Calculated properties

We ran DFT (r2SCAN) on Ce1 Mg12 (No. 139) and found that its states at the Fermi level per eV per atom of its element (Ce 5d) is 1.11 and its states at the Fermi level per eV per atom of its element (Ce 4f) is 0.52.
When TaSi2 on top of ZnS(001) is calculated with DFT (r2SCAN), the interface energy is 1.41 J/m².